When Hf2Si on Si(111), with segregated La is calculated with r²SCAN, the interface energy is 0.52 J/m².

When Ta on a N-terminated diamond (110) substrate is calculated with r²SCAN, the interface energy is 4.61 J/m².

We ran r²SCAN on HfRh on AlGaN2(000-1) and found that its interface energy is 0.62 J/m².

When Ga on a CdZnTe₂ (001) substrate is calculated with r²SCAN, the interface energy is 0.40 J/m².

When LaGe on a H-terminated diamond (100) substrate is calculated with r²SCAN, the interface energy is 1.34 J/m².

When Nb₂AlC on a Ge (110) substrate is calculated with r²SCAN, the interface energy is 0.50 J/m².

We ran r²SCAN on CoSi on Si(110) and found that its interface energy is 1.64 J/m².